Computed values

* ZrCu$_2$Rb$_2$S$_4$ (space group C2/m): r²SCAN+rVV10 rigidity modulus 31 GPa, Young's modulus 78 GPa
* Al$_2$Au$_6$Pd (space group C2/m): r2SCAN rigidity modulus 25.9 GPa, Young's modulus 72.8 GPa, Poisson's ratio (μ) 0.41, mass per unit volume 14.7 g cm⁻³, incompressibility K 131 GPa, A$_U$ 1.6
* AgPt$_2$Fe (space group P4/mmm): r2SCAN rigidity modulus 63.0 GPa, Young's modulus 169 GPa, Poisson's ratio (μ) 0.34, mass per unit volume 15.2 g cm⁻³, incompressibility K 182 GPa, A$_U$ 0.62
* SnZr$_6$Te (space group Pm-3): r2SCAN rigidity modulus 36.6 GPa, Young's modulus 98.6 GPa, Poisson's ratio (μ) 0.35, mass per unit volume 7.44 g cm⁻³, incompressibility K 107 GPa, A$_U$ 2.2